formula  space group  case  functional  result
rhombohedral bismuth  R-3m, #166  -1.6% biaxial strain parallel to (11-20)  HSE12  lowest zone-center optical phonon frequency (negative if imaginary) 94.89 cm-1
PbZnTe2  R3m  -1% biaxial strain in the (0001) plane  r2SCAN+D3(BJ)  lowest zone-center optical phonon frequency (negative if imaginary) 24.27 cm-1
La6Cu3Ni  Amm2  +0.5% uniaxial strain along [010]  r2SCAN meta-GGA  lowest zone-center optical phonon frequency (negative if imaginary) -34.94 cm-1
PbSi3  C2/m  on the lattice of GeSi3  DFT (PBEsol)  lowest zone-center optical phonon frequency (negative if imaginary) -40.40 cm-1
AgIn2AsS2  I-4m2, #119  1 GPa  HSE06 hybrid DFT  lowest zone-center optical phonon frequency (negative if imaginary) 41.18 cm-1
BaLaAl2O6 (barium lanthanum aluminum oxide)  Fm-3m, #225  -  DFT (PBEsol)  lowest zone-center optical phonon frequency (negative if imaginary) 78.96 cm-1
Cs2NaRhF6 (cesium sodium rhodium fluoride)  Fm-3m, #225  +1.5% biaxial strain parallel to (001)  DFT (PBEsol)  lowest zone-center optical phonon frequency (negative if imaginary) 69.41 cm-1; mean clamped-ion dielectric constant 2.599; n_avg (long-wavelength limit, mean over directions) 1.612; birefringence (n_e − n_o) -0.003
LuOI  P4/nmm  -  r2SCAN+D3(BJ)  lowest zone-center optical phonon frequency (negative if imaginary) 51.97 cm-1; average lattice thermal conductivity at 300 K 5.053 W/m·K; κ_lat ⊥ c at 300 K 7.294 W/m·K; lattice thermal conductivity parallel to c (300 K) 0.570 W/m·K; average lattice thermal conductivity of the isotopically pure crystal at 300 K 5.061 W/m·K
CaZnGa3  I-4m2  -  DFT (PBEsol)  lowest zone-center optical phonon frequency (negative if imaginary) 60.90 cm-1; 300 K lattice-scattering resistivity in the basal plane 10.39 μΩ cm; phonon-limited electrical resistivity ρ_c at 300 K 27.42 μΩ cm; λ_ep 0.293; conduction-electron mean free path at 300 K 15.62 nm
Pb2HfGeN4  Cm, #8  in the unit cell of Sn2HfGeN4  r2SCAN meta-GGA  lowest zone-center optical phonon frequency (negative if imaginary) 65.20 cm-1
wurtzite cadmium telluride  -  under +3% shear between [11-20] and [1-100]  HSE06 hybrid DFT  lowest zone-center optical phonon frequency (negative if imaginary) 30.04 cm-1
ZnTe  P6422  +2.25% uniaxial strain along [0001]  DFT-LDA  lowest zone-center optical phonon frequency (negative if imaginary) 35.91 cm-1
intermetallic Ag3Ga  Pm-3m, #221  -  optPBE-vdW  lowest zone-center optical phonon frequency (negative if imaginary) 75.81 cm-1
SrScSb (strontium scandium antimonide)  I4/mmm, #139  -  HSE06 hybrid DFT  lowest zone-center optical phonon frequency (negative if imaginary) 74.10 cm-1
intermetallic LiTiZnGa  Pmmm, #47  -  DFT (PBEsol)  lowest zone-center optical phonon frequency (negative if imaginary) 69.03 cm-1
In4P3N  Cm, #8  -  DFT (PBEsol)  lowest zone-center optical phonon frequency (negative if imaginary) 46.05 cm-1
Rb2NaAgTiSe4  C222, #21  -  r2SCAN meta-GGA  lowest zone-center optical phonon frequency (negative if imaginary) 13.40 cm-1; mean clamped-ion dielectric constant 4.150; n_avg (long-wavelength limit, mean over directions) 2.037
RbLi2BiBr3Cl3  P1, #1  +1% biaxial strain parallel to (100)  r2SCAN meta-GGA  lowest zone-center optical phonon frequency (negative if imaginary) 36.48 cm-1; mean clamped-ion dielectric constant 2.902; n_avg (long-wavelength limit, mean over directions) 1.704
BaCdF4 (barium cadmium fluoride)  Cmc2_1, #36  -  r2SCAN meta-GGA  lowest zone-center optical phonon frequency (negative if imaginary) 60.06 cm-1; mean clamped-ion dielectric constant 2.375; n_avg (long-wavelength limit, mean over directions) 1.541
RaSrBr4 (radium strontium bromide)  R-3m, #166  -  DFT (PBEsol)  lowest zone-center optical phonon frequency (negative if imaginary) 42.51 cm-1; mean clamped-ion dielectric constant 3.388; n_avg (long-wavelength limit, mean over directions) 1.841; birefringence (n_e − n_o) 0.000
Rb4AlGa3Si2Ge2  Imm2  +2.4% uniaxial strain along [001], other dimensions held  PET-MAD-S 1.6+D3(BJ) (machine-learned potential)  lowest zone-center optical phonon frequency (negative if imaginary) 47.81 cm-1
Heusler NbCo2Al  Fm-3m  -  HSE06 hybrid DFT  lowest zone-center optical phonon frequency (negative if imaginary) 213.8 cm-1
ordered In0.5Al0.5P  P-4m2, #115  -3% biaxial strain parallel to (100)  r2SCAN meta-GGA  lowest zone-center optical phonon frequency (negative if imaginary) 59.96 cm-1
intermetallic LaAuZn2Sn  I4mm, #107  -  DFT (PBEsol)  lowest zone-center optical phonon frequency (negative if imaginary) 30.19 cm-1
MgCdPd3Si (magnesium cadmium palladium silicide)  R3m, #160  -1.6% [1-100] uniaxial strain  r2SCAN meta-GGA  lowest zone-center optical phonon frequency (negative if imaginary) -43.56 cm-1
HgZn3SeTe3  Pmm2  +2.25% shear strain between [100] and [010]  DFT (PBEsol)  lowest zone-center optical phonon frequency (negative if imaginary) 26.87 cm-1
NaAgGa2S2Te2  C2  -  MACE-MPA-0+D3(BJ) (machine-learned potential)  lowest zone-center optical phonon frequency (negative if imaginary) 39.21 cm-1
intermetallic MnFe2Co3  P4/mmm, #123  -2.4% biaxial strain parallel to (110)  DFT (PBEsol)  lowest zone-center optical phonon frequency (negative if imaginary) 150.6 cm-1
InGeCrF6  P3, #143  uniaxially strained by +1.5% along [11-20], zero transverse strain  r2SCAN+rVV10  lowest zone-center optical phonon frequency (negative if imaginary) 56.74 cm-1
Pb2Cd3SSe4  Imm2, #44  -  DFT (PBEsol)  lowest zone-center optical phonon frequency (negative if imaginary) 28.17 cm-1
Pb2HfTiO6 (lead hafnium titanium oxide)  Imm2, #44  -  HISS+SOC  lowest zone-center optical phonon frequency (negative if imaginary) 48.90 cm-1
TiV2C (titanium vanadium carbide)  Cmcm, #63  -  PET-OMat-S (machine-learned potential)  lowest zone-center optical phonon frequency (negative if imaginary) 181.4 cm-1